| Compound | Symmetry | Method | Result |
|---|---|---|---|
| Ba-Ag-Zn compound Ba3Ag8Zn3 | Immm, #71 | DFT-r2SCAN | ρλ product along the least favorable axis 32.3 ×10⁻¹⁶ Ω m² |
| Mn-Rh-Ir compound MnRh2Ir8 | C2/m, #12 | DFT-r2SCAN | ρλ product along the least favorable axis 10.3 ×10⁻¹⁶ Ω m²; transport spin polarization 20 % |
| Pt-Au compound PtAu4 | Cmmm, #65 | DFT-r2SCAN | ρλ product along the least favorable axis 12.8 ×10⁻¹⁶ Ω m² |
| Ba-Al compound Ba21Al40 | P31m, #157 | DFT-r2SCAN | ρλ product along the least favorable axis 154 ×10⁻¹⁶ Ω m² |
| ZrNiAl-type RuScSi | - | DFT-r2SCAN | ρλ product along the least favorable axis 189 ×10⁻¹⁶ Ω m² |
| Ba-Ca-Bi compound BaCaBi3 | Pnna, #52 | r2SCAN+rVV10 | ρλ product along the least favorable axis 103 ×10⁻¹⁶ Ω m² |
| Ti-Zn-In compound Ti7Zn2In3 | Fmmm, #69 | DFT-r2SCAN | ρλ product along the least favorable axis 41.4 ×10⁻¹⁶ Ω m² |
| CaMg6In6 | Immm | DFT-r2SCAN | ρλ product along the least favorable axis 24.6 ×10⁻¹⁶ Ω m² |
| TiVMnFe | P4mm | DFT-r2SCAN | ρλ product along the least favorable axis 11.1 ×10⁻¹⁶ Ω m²; transport spin polarization 24 % |
| Sc-Zn-Ga compound Sc4ZnGa3 | Pmm2, #25 | DFT-r2SCAN | ρλ product along the least favorable axis 35.7 ×10⁻¹⁶ Ω m²; transport spin polarization 16 % |
| Sr3Mg7Zn2 | R-3m | DFT-r2SCAN | ρλ product along the least favorable axis 19.8 ×10⁻¹⁶ Ω m² |
| orthorhombic Ge5Y3 | - | DFT-r2SCAN | ρλ product along the least favorable axis 60.1 ×10⁻¹⁶ Ω m² |